Computed values

crystal  space group  system  method  remark  orbital contribution to the magnetic moment of the most magnetic element [μ_B]
Lu2IrCo  P4/mmm  -  N12  -  0.031
MnNiGe  P63/mmc  -  r2SCAN meta-GGA  doubtful  0.007
HfFe2In  P4/mmm  cell parameters taken from TiFe2In  DFT-LDA  -  0.020